When TcAgO₄F (P1̄, triclinic) is calculated with r2SCAN+rVV10, the nearest-neighbour bond length d(Tc–O) is 1.69 Å and the nearest-neighbour bond length d(Ag–F) is 2.09 Å.

We ran r2SCAN+rVV10 shifted to the HSE06 gap on Cs2Rb3InBr6 (C2/m) and found that its lowest photon energy with direct absorption coefficient α_dir ≥ 1 μm⁻¹ is 4.17 eV, its computed onset–gap separation (E_onset − E_gap) is 0.09 eV, its lowest photon energy with direct absorption coefficient α_dir ≥ 10 μm⁻¹ is 4.63 eV, its direct contribution to the absorption coefficient at 589 nm is 0.00 per μm and its ideal PCE at 0.5 μm absorber thickness (direct transitions only) is 0.0 %.